Simulation summary

Task: estimate the DFT (PBEsol) result for Mg2In2O5 [R3m, #160].
Answer: heat of formation -2.03 eV per atom

Task: estimate the hybrid DFT (HSE06) result for the (0 1 0) face of SrIn2Se4 [Fddd, #70] (terminated by a half layer of Sr, with Se, In2Se2, Se and Sr beneath, from the bulk band edges).
Answer: surface EA 2.37 eV

Task: estimate the r2SCAN+rVV10 result for Tl3TaTe4 [Pnma, #62].
Answer: magnetic moment 0.00 μB/atom

Q: What does DD-RSH-CAM give for substitutional copper on the indium site in ZB indium phosphide (remark: further charges may be stable)?
A: The zero-phonon energy for hole capture at a centre of charge -2 is 1.23 eV, the Franck-Condon shift dFC for capture of a hole by a center of charge -2 is 0.19 eV, the avg. phonon energy (h⁺ capture at q = -2) is 25 meV, the lower bound on the Huang–Rhys factor S for hole capture in charge state -2 is 7.4, the classical barrier for nonradiative hole capture in charge state -2 is 1.45 eV and the emission peak energy for radiative hole capture in charge state -2 is 1.04 eV.

Task: estimate the DFT (r2SCAN) result for Ag2ScSn3Se6 [C2/m, #12].
Answer: mean interband ε″ (800–2500 nm) 6.3

Q: What does r2SCAN+rVV10 give for the (1 1 0) face of Al5As3SeS2 [Pmc21, #26]?
A: The specific surface energy is 0.69 J/m^2.

Task: estimate the r2SCAN+U+rVV10 result for RbNaFe2Br8 [C2/m, #12].
Answer: Néel temperature 5.4 K, TMF 16 K, asymptotic Curie temperature -20 K, bandwidth of the spin-wave dispersion 1.9 meV and maximum spin wave speed c_max 1.6 km s⁻¹

Task: estimate the r2SCAN+rVV10 result for YMo2SbO9 [C2/c, #15].
Answer: cell volume per atom 15.2 Å^3/atom

Q: What does DFT (r2SCAN) give for Sc6Al2O [Fm-3m] (remark: without LO-TO splitting)?
A: The highest-frequency Γ mode without LO–TO splitting is 436 cm^-1.

Q: What does r2SCAN+rVV10 give for KCa4Hg2TlC16 [P-3m1, #164]?
A: The crystallographic density Dx is 4.44 g cm⁻³, the ΔE vs. competing phases is 47 meV/atom, the cohesive energy is 5.86 eV per atom and the DOS at the Fermi level is 0.24 per eV per atom.

Q: What does DFT (r2SCAN) give for the (1 0 0) face of tetragonal antiperovskite Cr3NAs (5.3 Å film) (remark: doubtful: the cells may be in different spin or electronic states, so their differences needn't come from the stated change)?
A: The magnetic moment is 0.80 μB/atom.

Q: What does hybrid DFT (HSE06) give for La8S11 [Cmcm, #63]?
A: The calculated band gap is 0.00 eV.

Q: What does DFT (LDA) give for Fe3AlSi2 [P4/mmm]?
A: The density of states within about 0.4 eV of the Fermi energy is 0.632 states/eV per atom.

Q: What does hybrid DFT (HSE06) give for ZnVP2O7 [P-1]?
A: The calculated band gap is 2.98 eV.

Q: What does r2SCAN+rVV10 give for Mg3MnSe4 [P-43m, #215]?
A: The highest spin moment in any atom-centred sphere is 4.32 μ_B.

Task: estimate the HSEsol result for dolomite calcium magnesium carbonate [R-3, #148].
Answer: heat of formation -2.31 eV per atom
Measurements on CaMg(CO3)2 (R-3) find a formation enthalpy of -2326.3 kJ/mol (dolomite, 298 K).

Task: estimate the r2SCAN+rVV10 result for Y4TeS2 [R-3m, #166].
Answer: interband part of Im ε(ω) at a photon energy of 3 eV 5.4 and interband part of Im ε(ω) at a photon energy of 5 eV 6.1

Q: What does DFT (r2SCAN) give for LaMnGe3 [I4mm, #107]?
A: The principal EFG component Vzz at the La site is 2.10 ×10²¹ V/m², the La quadrupolar asymmetry parameter ηQ is 0.18, the absolute value of eQV_zz/h at the lanthanum nucleus is 10.5 MHz, the highest La NQR frequency is 2.23 MHz, the principal EFG component Vzz at the Mn site is -1.19 ×10²¹ V/m² and the Mn quadrupolar asymmetry parameter ηQ is 0.46.

Task: estimate the hybrid DFT (HSE06) result for Cu4ZnAl [C2/m] (+0.75% biaxial strain in the (100) plane).
Answer: calculated band gap 0.00 eV

Q: What does r2SCAN+rVV10 give for Ba2Ni2Ga [P-3m1, #164]?
A: The average surface energy γ_avg of the Wulff particle is 0.52 J/m^2, the largest {hkl} Wulff area fraction is 40 %, the degree of flatness of the equilibrium particle shape is 1.9, the particle elongation (Gibbs–Wulff construction) is 1, the degree of sphericity of the equilibrium crystal habit is 0.86 and the 5 nm particle formation energy is -0.115 eV per atom.

Task: estimate the r2SCAN+rVV10 result for Pd3Te8 [R-3, #148].
Answer: ε1 at 633 nm -6.1 and absorptive part ε2 of the complex permittivity for 633 nm light 19

Task: estimate the DFT (PBEsol) result for TiNbMn2 [P4/mmm, #123].
Answer: heat of formation -0.24 eV per atom

Q: What does HSE06 with spin–orbit coupling give for holes in hexagonal GeSb2Te4 [R-3m]?
A: The maximum power factor divided by relaxation time at 300 K is 16 ×10¹⁰ W/(m K² s) and the maximum power factor divided by relaxation time at 600 K is 39 ×10¹⁰ W/(m K² s).

Task: estimate the r2SCAN+rVV10 result for tetragonal Nb4N5(001)/cubic InSb(110) (remark: this method failed a lab check: work of separation).
Answer: interfacial work of separation 0.62 J/m^2